{"compound": "AlMg2LiGe2", "space_group": "P-4m2", "method": "r²SCAN", "shear modulus μ [GPa]": 49, "Young's modulus E [GPa]": 114}
{"compound": "Li2HfWO6", "space_group": "R3", "method": "r²SCAN", "volume per atom [Å^3/atom]": 10.6}
{"compound": "Ga2In2P3As", "space_group": "R3m", "system": "+3% uniaxial deformation along [0001]", "method": "GGA-PBEsol", "energy relative to the unstrained structure [meV/atom]": 7.933, "uniaxial stress (tension positive) [GPa]": 3.670}
{"compound": "KN3", "space_group": "R-3m", "method": "r2SCAN+rVV10", "E_form [eV per atom]": -0.18, "experiment": "KN3 (I4/mcm): formation enthalpy = -0.33 kcal/mol"}
{"compound": "Cu4Ni7Mn5Ge4", "space_group": "C2", "method": "r²SCAN", "D_calc [g/cc]": 8.36, "energy above the convex hull of competing phases [meV/atom]": 59, "cohesive energy Ec [eV per atom]": 4.18, "DOS(EF) [per eV per atom]": 0.46}
{"compound": "Zn3Li", "space_group": "P6_3/mmc", "method": "GGA-PBEsol", "thermal pressure coefficient at room temperature (PBEsol) [MPa/K]": 5.13, "bulk modulus times the square of the mean linear thermal expansion coefficient at room temperature (PBEsol) [J/(m³ K²)]": 41.0}
{"compound": "Pd3Lu", "space_group": "Pm-3m", "method": "DFT-LDA", "elastic modulus C44 [GPa]": 95.69, "polycrystalline Poisson's ratio ν (Hill average)": 0.319, "polycrystalline P-wave velocity [km/s]": 4.558, "aggregate shear-wave velocity VS [km/s]": 2.352, "elastic Debye temperature θD [K]": 312.8}
{"compound": "Co2PtNiSi4", "space_group": "Pm", "system": "at 3 GPa", "method": "GGA-PBEsol", "d_max from Si to its first coordination shell [Å]": 2.688, "volume strain εV [%]": -1.442}